* BaCu2GeS4 (space group I-42m): r2SCAN meta-GGA ρ_calc 4.50 g/cm3, energy above the lowest-energy combination of other phases 63 meV atom⁻¹, cohesive energy Ec 4.08 eV per atom; vs experiment: BaCu2GeS4 (trigonal): density = 4.432 g/cm³ (single crystal, calculated from X-ray cell)
* MnTe6O13 (space group R-3): r2SCAN+U ρ_calc 5.77 g/cm3, energy above the lowest-energy combination of other phases -1 meV atom⁻¹
* Re4CoB (space group I422): r2SCAN meta-GGA ρ_calc 18.27 g/cm3, energy above the lowest-energy combination of other phases 135 meV atom⁻¹, cohesive energy Ec 6.86 eV per atom, total density of states (TDOS) at EF 0.77 per eV per atom
* La4Mn3O12 (space group P-1): r2SCAN meta-GGA ρ_calc 6.71 g/cm3, cohesive energy Ec 6.09 eV per atom
* BaFe(CO3)2 (space group R-3m): r2SCAN meta-GGA ρ_calc 4.20 g/cm3, energy above the lowest-energy combination of other phases 29 meV atom⁻¹, cohesive energy Ec 5.82 eV per atom
* YMg3Bi3 (space group R3m): r2SCAN meta-GGA ρ_calc 5.97 g/cm3, energy above the lowest-energy combination of other phases 47 meV atom⁻¹, cohesive energy Ec 2.81 eV per atom
* LiGa (space group Fd-3m): DFT (PBEsol) ρ_calc 4.374 g/cm3, average nearest-neighbor distance 2.664 Å, unit-cell parameter a 6.152 Å, average distance d_avg from Ga to the 8 nearest atoms 2.664 Å; vs experiment: a = 6.202 Å (cubic)
* Ca2Rh2In (space group C2/c): r2SCAN meta-GGA ρ_calc 5.99 g/cm3, cohesive energy Ec 4.05 eV per atom, total density of states (TDOS) at EF 0.43 per eV per atom
* Lu2O2Se (space group P-3m1): DFT (PBE) ρ_calc 9.25 g/cm3, energy above the lowest-energy combination of other phases -61 meV atom⁻¹, cohesive energy Ec 6.45 eV per atom
* KTaTe3 (space group P63/mmc): r2SCAN+rVV10 ρ_calc 6.02 g/cm3, energy above the lowest-energy combination of other phases 41 meV atom⁻¹, cohesive energy Ec 3.99 eV per atom, total density of states (TDOS) at EF 0.40 per eV per atom
* LaPt2Al (space group P63/mmc): r2SCAN meta-GGA ρ_calc 11.07 g/cm3, energy above the lowest-energy combination of other phases 35 meV atom⁻¹, cohesive energy Ec 5.92 eV per atom, total density of states (TDOS) at EF 0.47 per eV per atom
* Zr3Nb3Hg2 (space group R32), 1/1 superlattice: DFT (PBEsol) ρ_calc 10.19 g/cm3, average nearest-neighbor distance 2.758 Å, unit-cell parameter a 7.575 Å, c-axis lattice parameter 9.378 Å, average distance d_avg from Zr to the 14 nearest atoms 3.134 Å, average distance d_avg from Nb to the 14 nearest atoms 3.115 Å
* Pb2SI2 (space group P-4m2): r2SCAN+rVV10 ρ_calc 6.71 g/cm3, energy above the lowest-energy combination of other phases 102 meV atom⁻¹, cohesive energy Ec 3.05 eV per atom
* CuMn2Cl6 (space group C2/m): r2SCAN+U ρ_calc 3.36 g/cm3, energy above the lowest-energy combination of other phases 67 meV atom⁻¹, total density of states (TDOS) at EF 0.04 per eV per atom
* Y8Ge5C2 (space group I-4): r2SCAN meta-GGA ρ_calc 5.49 g/cm3, energy above the lowest-energy combination of other phases 55 meV atom⁻¹, cohesive energy Ec 5.34 eV per atom, total density of states (TDOS) at EF 0.54 per eV per atom
* Rb6K3Rh2O9 (space group P-1): r2SCAN meta-GGA ρ_calc 3.93 g/cm3, energy above the lowest-energy combination of other phases 93 meV atom⁻¹, cohesive energy Ec 3.36 eV per atom